Task: estimate the DFT-r2SCAN result for FeOCl (Pmmn).
Answer: Curie–Weiss θ -705 K

Task: estimate the HSEsol result for Zn2Te3O8 (C2/c).
Answer: calculated E<sub>g</sub> (direct) 4.80 eV

Task: estimate the DFT-r2SCAN result for Sc<sub>2</sub>MgGa (Fm-3m).
Answer: C11 90.5 GPa, C12 57.9 GPa and C44 76.3 GPa

Task: estimate the r2SCAN+D3(BJ)-ATM result for the TiRu<sub>5</sub>Si<sub>4</sub> (101) surface (P4/mmm) (8.6 Å slab) (remark: doubtful: it includes the strain energy of another functional's geometry).
Answer: specific surface energy 3.0 J/m2

Task: estimate the DFT-PBEsol result for Mg<sub>5</sub>CdS<sub>6</sub> (C2/m).
Answer: V/N 18 Å³/atom

Q: What does r2SCAN+U give for Cs2KNpF6 (R-3m)?
A: The V/N is 23 Å³/atom.

Task: estimate the r2SCAN, against HSE06's band edges result for substitutional Al on the Si site in SiO<sub>2</sub> (Cm).
Answer: acceptor transition level relative to the valence band maximum 3.09 eV, depth of the deepest CTL from the closest band edge 3.09 eV, photon energy ħω_max at the maximum of the defect emission band 2.80 eV and classical energy barrier to non-radiative capture at the defect 1.29 eV

Q: What does DFT-r2SCAN give for Zn<sub>5</sub>TeSe<sub>4</sub> (I-4m2)?
A: The density is 5.37 g cm⁻³, the energy above the lowest-energy combination of other phases is 15 meV/atom and the cohesive energy per atom is 2.75 eV atom⁻¹.

Q: What does SevenNet-0 (machine-learned potential) give for CuInGaTe<sub>4</sub> (P222) (remark: doubtful: it relaxed to a cell whose proportions differ from the given one's by over 8%)?
A: The Hill shear modulus is 8.54 GPa, the isotropic Young's modulus in the Voigt–Reuss–Hill (VRH) scheme is 23.30 GPa, the Poisson's ratio (Hill) is 0.365, the v<sub>L</sub> (polycrystal) is 2.679 km/s, the transverse sound velocity v<sub>t</sub> of the polycrystalline aggregate is 1.237 km/s and the Θ<sub>D</sub> (elastic) is 130.3 K.

Q: What does r2SCAN+SOC give for antiperovskite Sr<sub>3</sub>SbN (remark: The undoped crystal's own electrons and holes change the coefficient by 10 μV/K or more up to 10¹⁸ per cm³ at 600 K and up to 10¹⁹ at 900 K, and the second set's often at heavier doping and lower temperature too. Those values, of which some even have their sign reversed, hang on the gap, and on giving electrons and holes the same relaxation time. r2SCAN usually makes a gap too narrow. HSE06 gives these bands a gap of 0.86 eV)?
A: The intrinsic conductivity per unit relaxation time (σ/τ) at T = 300 K is 9.5e-05 ×10¹⁸ per Ω m s, the intrinsic conductivity per unit relaxation time (σ/τ) at T = 600 K is 0.035 ×10¹⁸ per Ω m s and the intrinsic conductivity per unit relaxation time (σ/τ) at T = 900 K is 0.33 ×10¹⁸ per Ω m s.

Q: What does DFT-r2SCAN give for CrCoP<sub>2</sub> (Pmc2<sub>1</sub>)?
A: The C44 is 148 GPa, the C55 is 137 GPa and the C66 is 122 GPa.

Task: estimate the DFT-r2SCAN result for AgCr<sub>2</sub>Se<sub>4</sub> (Fd-3m) (at T = 600 K) (remark: metallic, and in good metals electrons carry most of the heat; the lattice part leaves out scattering by electrons, so may be too high).
Answer: lattice thermal conductivity 2.4 W/m-K, isotopically pure κ<sub>ph</sub> 2.4 W/m-K, lattice thermal conductivity of a polycrystal with 100 nm grains 1.7 W/m-K, phononic thermal diffusivity 1.3 mm²/s, C<sub>V</sub> per unit volume 1.88 MJ/(m³ K) and heat-capacity-weighted anharmonic linewidth (% of frequency) 2.7